Computed values

Q: What does MEAM (force field) give for FeCo4Ni in P3m1?
A: The cell volume (6 atoms) is 66.97 Å³.